First-principles data

Task: estimate the N12 result for trigonal Nb₃MoAl₂C₂ in P3m1 (remark: doubtful: it includes the strain energy of another functional's geometry).
Answer: enthalpy of formation -0.53 eV/atom